Computed values

monoclinic InSbO4 (P2/c, monoclinic)
functional: r²SCAN
total magnetic moment: 0.00 μB/formula unit

triclinic BaWN3 (P1, triclinic)
functional: GGA-PBEsol
total magnetic moment: 0.00 μB/formula unit